{"formula": "trigonal HfPd3Ga2", "sg": "No. 164", "xc": "r²SCAN", "plasma frequency [eV]": 4.39, "rms Fermi velocity [×10⁵ m/s]": 5.31, "resistivity times mean free path [×10⁻¹⁶ Ω m²]": 14.6, "lowest plasma frequency [eV]": 3.20, "highest plasma frequency [eV]": 4.87, "resistivity times mean free path along best axis [×10⁻¹⁶ Ω m²]": 12.0}
{"formula": "monoclinic neodymium hydroxysulfate", "sg": "No. 14", "xc": "GW (G₀W₀@r2SCAN)", "remark": "4f levels left out", "computed band gap [eV]": 9.05}
{"formula": "monoclinic Cu3Ga3Te4Se2", "sg": "No. 5", "case": "Co on the Cu site (Co(Cu)), multiplicity 4, Wyckoff letter c, fractional position 0.13, 0.51, 0.38", "xc": "r2SCAN+rVV10 with HSE06 band edges", "remark": "further charges may be stable", "transition level above valence band (+1/0) [eV]": 0.44, "transition level below conduction band (+1/0) [eV]": 0.87}
{"formula": "monoclinic Ca2MnNi2", "sg": "No. 12", "xc": "r²SCAN", "volume [Å³ per atom]": 19.5}
{"formula": "hexagonal Zr4RuAlC2", "sg": "No. 187", "xc": "WC", "density of states within about 0.2 eV of the Fermi level [states/eV per atom]": 0.623}
{"formula": "monoclinic Ir2Ga", "sg": "No. 10", "xc": "r²SCAN", "remark": "metallic, and in good metals electrons carry most of the heat", "bulk over shear modulus": 2.28, "longitudinal sound speed [km/s]": 5.02, "transverse sound speed [km/s]": 2.64, "mean sound speed [km/s]": 2.95, "Debye temperature [K]": 364, "minimum lattice thermal conductivity [W/(m K)]": 0.98}
{"formula": "orthorhombic Gd2GeB2O8", "sg": "No. 60", "xc": "HSE06", "computed least direct gap [eV]": 6.67}
{"formula": "triclinic C6H14Cl4N2Pd", "sg": "No. 2", "xc": "r2SCAN+rVV10", "formation energy [eV per atom]": -0.34}
{"formula": "tetragonal RhGeO4", "sg": "No. 109", "xc": "r²SCAN", "nearest neighbours (Ge–O) [Å]": 1.87, "nearest neighbours (Rh–O) [Å]": 1.93}
{"formula": "WC-type zirconium monotelluride", "case": "CB electrons", "xc": "r2SCAN with spin–orbit coupling", "remark": "The undoped crystal's own electrons and holes change the coefficient by 10 μV/K or more up to 10²⁰ per cm³ at 300 K, up to 10²¹ at 600 K and up to 10²¹ at 900 K, and the second set's often at heavier doping and lower temperature too. Those values, of which some even have their sign reversed, hang on the overlap, and on giving electrons and holes the same relaxation time. r2SCAN can close a real gap. HSE06 gives these bands no gap", "highest power factor over relaxation time (300 K) [×10¹⁰ W/(m K² s)]": 14, "highest power factor over relaxation time (600 K) [×10¹⁰ W/(m K² s)]": 34, "highest power factor over relaxation time (900 K) [×10¹⁰ W/(m K² s)]": 47}
{"formula": "Zr2MoSiC4", "sg": "P3m1", "xc": "PBEsol", "reflectance at 589 nm [%]": 41.36, "refractive index at 589 nm": 3.656, "extinction coefficient at 589 nm": 1.806, "refractive index at 193 nm": 1.720, "extinction coefficient at 193 nm": 2.211}
{"formula": "rutile SnO2", "sg": "P42/mnm", "case": "Zn substituting for Sn, 1 in 8", "xc": "LAK", "net spin moment of the cell [μB]": 1.969, "largest spin moment on one atom [μB]": 0.249}
{"formula": "WSi", "sg": "Cmcm", "xc": "r²SCAN", "root-mean-square Fermi velocity [10⁵ m/s]": 4.95, "plasma frequency along a [eV]": 3.45, "plasma frequency along b [eV]": 4.43, "plasma frequency along c [eV]": 3.78}
{"formula": "UB2", "sg": "P6/mmm", "case": "dilute Cu solute", "xc": "PBEsol", "heat of solution of Cu [eV]": 2.84, "heat of solution of Cu at saturation [eV]": 2.84, "change of volume by one atom of Cu [Å³]": -1.4, "excess of the heat at saturation over that from the element [eV]": 0.00}
{"formula": "monoclinic Ba2Ta2O7", "sg": "No. 12", "xc": "PBEsol", "hole mass (harmonic mean over directions) [m_e]": 2.429, "shear modulus (Hill average) [GPa]": 15.56, "Young's modulus (Hill average) [GPa]": 42.69, "Poisson's ratio (Hill average)": 0.372, "longitudinal speed of sound in a polycrystal [km/s]": 3.684}
{"formula": "tetragonal lutetium arsenate", "sg": "No. 141", "case": "evaluated at temperature T = 600 K", "xc": "r²SCAN", "lattice thermal conductivity within one 100 nm grain (a) [W/(m K)]": 3.6, "lattice thermal conductivity within one 100 nm grain (b) [W/(m K)]": 3.6, "lattice thermal conductivity within one 100 nm grain (c) [W/(m K)]": 4.4}